DFT results

With r²SCAN+SOC, we obtain for a (010)-oriented BaCuBiSe3 surface (space group P2_1/m) (8.3 Å film) (remark: doubtful: it includes the strain energy of another functional's geometry) a surface energy of 0.41 J m⁻².
With DFT (r2SCAN), we obtain for glaserite-type K3TmV2O8 an optical dielectric constant of 3.16, an ε_ion of 10.6, a n of 1.78, a n_max − n_min of 0.009, a below-bandgap Fresnel reflectance of 0.079 and an electronic contribution to the polarizability of 22.4 Å³ per formula unit.
Calculations on RbMnCrF6 (space group P312) with r²SCAN+U shifted to the HSE06 gap yield a RI at 589 nm (polarization ⊥ c) of 1.45 and a refractive index nc at 589 nm of 1.43.
With DFT (r2SCAN), we obtain for Sr2BiF2 (space group I4/mmm) a reflection dip wavelength λ_dip of 440 nm and a dip reflectance of 7 %.
With r²SCANh, we obtain for LiAgZnBr4 (space group I-4) an Ag2ZnBr4–Li2ZnBr4 mixing energy (I-4 endmembers as reference) of 2.729 meV/atom.
With DFT (r2SCAN), we obtain for Ni2Pd4Cu3 (space group C2/m) a site-projected magnetic moment of Ni of 0.91 μ_B.
With r²SCAN+SOC, we obtain for HfZr2Se6 (space group P-31m) a SO split-off energy of 0.49 eV, a hole-band spin splitting of 0.00 meV, a valence-band spin-splitting coefficient α of 0.00 eV Å, a conduction-band spin splitting of 0.00 meV and a k-linear conduction-band spin-splitting coefficient of 0.00 eV Å.
With optPBE-vdW, we obtain for Nb9Pd26Au (space group I4/mmm) a N(E) within ~0.4 eV of EF of 0.530 states/eV per atom.
With hybrid DFT (HSE06), we obtain for Ra2EuUO6 (space group P2_1/c) a calculated energy gap of 1.57 eV.
Calculations on n-type conduction in Ba2Ti6O11N2 (space group Cm) with r²SCAN+SOC yield a Seebeck coefficient at 600 K and a carrier concentration of 1e+18 cm⁻³ of -734 μV/K, a Seebeck coefficient at 600 K and a carrier concentration of 1e+19 cm⁻³ of -535 μV/K, a Seebeck coefficient at 600 K and a carrier concentration of 1e+20 cm⁻³ of -338 μV/K and a Seebeck coefficient at 600 K and a carrier concentration of 1e+21 cm⁻³ of -147 μV/K.
With r²SCAN+rVV10, we obtain for C10H20Cl2N4Pd (space group P21/c) a density of states effective mass for electrons of 20 m0, a Nc at 300 K of 2.3e+21 per cm³, an energy separation to the next conduction band of 0.00 eV, a hole effective mass of 5.3 m0, a DOS effective mass m*_DOS (holes) of 4.3 m0 and a 300 K effective density of valence-band states NV of 2.2e+20 per cm³.
With DFT (r2SCAN), we obtain for Y3BiO7 (space group P-1) an average Bader volume of Y of 12.6 Å3, an average Bader volume of Bi of 12.8 Å3 and an average Bader volume of O of 14.5 Å3.
Calculations on Tl2S3 (space group R-3m) with r²SCAN+rVV10 yield an energy barrier for interlayer sliding of 4.47 meV Å⁻².
With HSE06, corrected for spin-orbit coupling, we obtain for YbTe (space group Fm-3m) a calculated direct gap Eg^dir of 1.16 eV.
Calculations on BaAc2Tl3 (space group P4/mmm) with DFT (r2SCAN) yield an imaginary part of the interband dielectric function at 0.5 eV of 43, an imaginary part of the interband dielectric function at 0.75 eV of 34, an imaginary part of the interband dielectric function at 1 eV of 33, an imaginary part of the interband dielectric function at 1.25 eV of 32, an imaginary part of the interband dielectric function at 1.5 eV of 31 and an imaginary part of the interband dielectric function at 2 eV of 18.
Calculations on C8H10I2 (space group C2/c) with r²SCAN+rVV10 yield a hole mass along an axis tilted 11° from [101] of 2.9 m0, a m*h,b of 3.0 m0 and a hole mass along an axis tilted 2° from [10−1] of 14 m0.
With hybrid DFT (HSE06), we obtain for CsCuCrTeSe2 (space group P2_1/m) a calculated energy gap of 0.00 eV.
Calculations on GaAlSeS (space group P3m1) with r²SCAN+rVV10 yield an energy separation between the two highest valence bands of 0.53 eV.
Calculations on CsAgHfF6 (space group P312) (+2.25% shear strain between [1-100] and [11-20]) with PET-OMat-S (machine-learned potential) yield a wavenumber of the lowest-lying optical phonon at the Brillouin zone centre (negative if imaginary) of 29.65 cm⁻¹.
Calculations on TiS3(001) on a CsN3(101) substrate with r²SCAN+rVV10 yield an interface separation energy of 0.22 J m⁻², a minimum interfacial distance of 3.10 angstrom and an interfacial dipole of 0.07 eV.
With DFT (r2SCAN), we obtain for Zn2GaVN4 (space group I-4) a density ρ of 5.60 g/cm3 and an E_coh of 4.30 eV atom⁻¹.
Calculations on Ru2NiAl (space group Fm-3m) (-0.5% biaxial strain in the (001) plane) with optPBE-vdW yield a volume per atom of 13.1 Å³/atom.
With DFT (r2SCAN), we obtain for Ti8In2Sb (space group C2/m) a modulus of elasticity in shear of 52.6 GPa, an elastic modulus (E) of 136 GPa, a Poisson's coefficient ν of 0.29, a density ρ of 6.06 g/cm3, a bulk modulus under hydrostatic loading of 108 GPa and a Ranganathan–Ostoja-Starzewski anisotropy index of 2.2.
Calculations on Ir2CuPd (space group F222) with hybrid DFT (HSE06) yield a N(E) within ~0.4 eV of EF of 0.565 states/eV per atom.
Calculations on Al3Ga5C6 (space group Pm) with DFT (PBEsol) (remark: doubtful: it relaxed to a cell whose proportions differ from the given one's by over 8%) yield a calculated energy gap of 0.60 eV.
Calculations on AgTlTe2 (space group C2/m) with DFT (LDA) yield a calculated energy gap of 0.00 eV. When AgTlTe2 (phase not stated) is measured, the band gap is 0.6 eV.
Calculations on P42/mnm MgH2(100) on Pa-3 ZnSe2(100) with r²SCAN+rVV10 with HSE06 band edges yield an Ev(MgH2) - Ev(ZnSe2) of -2.72 eV and an Ec(MgH2) - Ec(ZnSe2) of 0.502 eV.
Calculations on CsRbCdNiF6 (space group F-43m) (spins alternating (001) planes) with DFT (r2SCAN) yield a max. atomic spin moment ms of 1.756 μ_B and a relative energy E_rel (FM-initialized state taken as zero) of -5.04 meV per Ni atom.
Calculations on Li2CaZrCl8 (space group P-1) with r²SCAN+rVV10 yield a nearest-neighbour Li–Cl distance of 2.32 angstrom, a nearest-neighbour Zr–Cl distance of 2.44 angstrom and a nearest-neighbour Ca–Cl distance of 2.66 angstrom.
With DFT (r2SCAN), we obtain for Sr5ZnGa4 (space group P4/mmm) an unscreened plasma energy of the conduction electrons of 4.86 eV, a minimum unscreened plasma energy over polarizations of 4.09 eV, a ħω of the lowest plasmon of 10.62 eV, a −Re(ε)/Im(ε) at a wavelength of 633 nm of 0.81, an opaque-surface solar absorptance α_sol of 32 % and a visible light transmittance of a 10 nm film of 38 %.
With r²SCAN+rVV10, we obtain for Ti5Si3(10-10) on a HfO2(010) [Pbca] substrate (remark: this method failed a lab check: work of separation) an interface separation energy of 2.61 J m⁻².
Calculations on the ScRe2–AlGaN2(10-10) interface with r²SCAN with HSE06 band edges (remark: this method failed its lab check) yield an n-type barrier height of 2.22 eV and a p-type barrier height of 1.96 eV.